Zn4S3Se in P3m1 was studied in DFT (PBE), where its volume of the conventional unit cell (8 atoms) equals 168.2 Å³.
Within DFT-LDA, Sc4SSeTe4 in Pm is found to have a volume of the conventional unit cell of 258.7 Å³ and a number of formula units Z of 1.
RbAlO2 in I-42d was studied in r²SCAN+rVV10, where its volume of the conventional unit cell (Z = 4) equals 244.2 Å³.
YHgIn in P6_3mc was studied in r2SCAN meta-GGA, where its volume of the conventional unit cell equals 149.0 Å³ and its number of atoms in the cell equals 6.
Within r2SCAN meta-GGA, MnAsTe in P2_1/c is found to have a volume of the conventional unit cell of 285.8 Å³ and a number of atoms in the cell of 12.
dipotassium diselenide in P-62m was studied in DFT (PBE), where its volume of the conventional unit cell (12 atoms) equals 429.2 Å³.
Within DFT (PBE), tetragonal potassium superoxide in I4/mmm is found to have a volume of the conventional unit cell (Z = 2) of 106.4 Å³ and a volume per atom of 17.73 Å³.
Within DFT (PBEsol), LiYIn2 in Cmcm is found to have a volume of the conventional unit cell (Z = 4) of 357.6 Å³.
Within HSE06 hybrid DFT, Pb2Ge3C in Cm is found to have a volume of the conventional unit cell (12 atoms) of 285.1 Å³.
Sr4GeTe5 in I4/mmm was studied in DFT (PBEsol), where its volume of the conventional unit cell equals 684.3 Å³, its number of atoms in the cell equals 20 and its volume per atom equals 34.21 Å³.
Ni2Fe3P6TeO24 in R3 was studied in r²SCAN+U, where its volume of the conventional unit cell (hexagonal axes) equals 1310 Å³ and its number of atoms in the cell equals 108.
Within r²SCAN+rVV10, ScIn5S4 in C2/m is found to have a volume of the conventional unit cell (Z = 8) of 1974 Å³.
Within DFT (PBEsol), CsAgHfF6 in P312 is found to have a volume of the conventional unit cell of 195.6 Å³ and a number of atoms in the cell of 9.
hexagonal Ni2In in P63/mmc was studied in revPBE, where its volume of the conventional unit cell equals 86.19 Å³ and its number of atoms in the cell equals 6.
WFeB in Pnma was studied in r2SCAN meta-GGA, where its volume of the conventional unit cell (Z = 4) equals 125.5 Å³.
Sr2NiO2F2 in I4/mmm was studied in DFT (PBEsol), where its volume of the conventional unit cell equals 193.2 Å³ and its number of atoms in the cell equals 14.
fresnoite-type Cs2V3O8 was studied in r²SCAN+U, where its volume of the conventional unit cell (Z = 2) equals 484.4 Å³.
MnRhPtAu in Pmmm was studied in DFT (PBEsol), where its volume of the conventional unit cell equals 58.44 Å³ and its number of atoms in the cell equals 4.
Within r2SCAN meta-GGA, In3AlSb2As2 in P3m1 is found to have a volume of the conventional unit cell (8 atoms) of 242.7 Å³.
Ru2ZrGe in P4/mmm was studied in DFT (PBEsol), where its volume of the conventional unit cell (Z = 1) equals 59.88 Å³ and its volume per atom equals 14.97 Å³.
Within r2SCAN meta-GGA, LaIrPtSi2 in I4mm is found to have a volume of the conventional unit cell of 184.2 Å³ and a number of formula units Z of 2.
Within r2SCAN meta-GGA, KCd(CO3)F in P-6m2 is found to have a volume of the conventional unit cell (Z = 1) of 97.44 Å³ and a volume per atom of 13.92 Å³.
Within HISS, LuCuPbSe3 in Cmcm is found to have a volume of the conventional unit cell (Z = 4) of 565.3 Å³.
HgIrF6 in R-3 was studied in DFT (PBEsol), where its volume of the conventional unit cell (hexagonal axes, 24 atoms) equals 346.2 Å³ and its volume per atom equals 14.42 Å³.
Within SOGGA11, MnReGa2Si2 in Imma is found to have a volume of the conventional unit cell (24 atoms) of 331.3 Å³.
GaInAsSb in R3m was studied in DFT (PBEsol), where its volume of the conventional unit cell (hexagonal axes, 12 atoms) equals 340.9 Å³ and its volume per atom equals 28.41 Å³.
Nb2Ir2BeGa2 in P-4m2 was studied in r2SCAN meta-GGA, where its volume of the conventional unit cell (7 atoms) equals 109.8 Å³.
Within r²SCAN+rVV10, C17H13Cl2NO4 in P-1 is found to have a volume of the conventional unit cell of 763.7 Å³ and a number of formula units Z of 2.
Within r2SCAN meta-GGA, VRu2B in P21/c is found to have a volume of the conventional unit cell (Z = 4) of 184.8 Å³.
Within DFT (PBEsol), InP in P-6m2 is found to have a volume of the conventional unit cell (Z = 1) of 41.80 Å³.
Within r2SCAN meta-GGA, K2Au3Te3 in R32 is found to have a volume of the conventional unit cell (hexagonal axes, Z = 3) of 853.9 Å³.
CrIr2 in C2/m was studied in DFT-LDA, where its volume of the conventional unit cell (Z = 4) equals 154.6 Å³.